When AgBi5Nb4O18 in Cm is calculated with r2SCAN+D4, the net magnetic moment is 0.00 μB per formula unit. We ran r²SCAN on Co2P in Fm-3m and found that its net magnetic moment is 0.00 μB per formula unit.